First-principles data

[DFT-r2SCAN] G-phase Mg6Ni16Si7: highest mode slope = 4.9 cm-1/GPa, highest mode Gruneisen parameter = 1.87, least Gruneisen parameter of modes from 50 cm-1 = 0.9, bulk modulus = 165 GPa
[r2SCAN+U] MnGeTeO6 (space group P312): field gradient Vzz (Mn) = -0.92 ×10²¹ V/m², field gradient's asymmetry (Mn) = 0.00, quadrupole coupling size (Mn) = 7.31 MHz, highest NQR line (Mn) = 2.19 MHz, field gradient Vzz (Ge) = 2.07 ×10²¹ V/m², field gradient's asymmetry (Ge) = 0.00